Computed values

We ran DFT-r2SCAN on YPd8Au2 in C2/m and found that its R(450 nm) is 56 %, its R(550 nm) is 59 %, its R(633 nm) is 61 % and its R(650 nm) is 62 %.
When Mo3Cr5 in Cmmm, #65 is calculated with DFT-r2SCAN, the R(450 nm) is 60 %, the R(550 nm) is 59 %, the R(633 nm) is 58 % and the R(650 nm) is 59 %.
When Zr6ZnIn5 in Cmmm, #65 is calculated with DFT-r2SCAN, the R(450 nm) is 45 %, the R(550 nm) is 44 %, the R(633 nm) is 47 % and the R(650 nm) is 48 %.
We ran DFT-r2SCAN on RhIrCu in P6_3mc, #186 and found that its R(450 nm) is 68 %, its R(550 nm) is 69 %, its R(633 nm) is 73 % and its R(650 nm) is 74 %.
We ran DFT-r2SCAN on YNi2Si2 in P4/nmm and found that its R(450 nm) is 42 %, its R(550 nm) is 43 %, its R(633 nm) is 51 % and its R(650 nm) is 52 %.
We ran DFT-r2SCAN on Hf2TiAl in Pmma, #51 and found that its R(450 nm) is 51 %, its R(550 nm) is 56 %, its R(633 nm) is 58 % and its R(650 nm) is 59 %.
We ran DFT-r2SCAN on Ti8Ta in I4/mmm and found that its R(450 nm) is 50 %, its R(550 nm) is 50 %, its R(633 nm) is 53 % and its R(650 nm) is 53 %.
When BaCaRh2Ge2 in P4mm, #99 is calculated with r2SCAN+rVV10, the R(450 nm) is 36 %, the R(550 nm) is 47 %, the R(633 nm) is 52 % and the R(650 nm) is 52 %.